Simulation summary

At the r2SCAN meta-GGA level, interstitial C in amorphous ZnSnO3 (mean over sites) (remark: the same calculation in HSE06 failed its lab check; a learned potential made the glass) shows a (4+/2+) transition level above the valence band of 1.25 eV and a (2+/0) transition level above the valence band of 1.77 eV.
According to HSE06 hybrid DFT, a native O interstitial in tetragonal LaOF (remark: further charges may be stable) has a (2+/0) transition level above the valence band of 1.03 eV and a (2+/0) transition level below the conduction band of 5.33 eV.
According to HSE06 hybrid DFT, a complex of O-site N and Zn-site Na in wurtzite ZnO (P6_3mc) (remark: at or just beyond a band edge in HSE06) has a (1-/2-) double acceptor level above the valence band of 2.83 eV and a (1-/2-) double acceptor level below the conduction band of -0.30 eV.
At the HSE06 hybrid DFT level, a complex of Hf-site Lu and Hf-site Mg in monoclinic HfO2 (remark: the host may rearrange around Lu_Hf–Mg_Hf(0); the host may rearrange around Lu_Hf–Mg_Hf(-1)) shows an acceptor ionization energy (0/1-) of 1.03 eV and a (0/1-) acceptor level below the conduction band of 4.66 eV.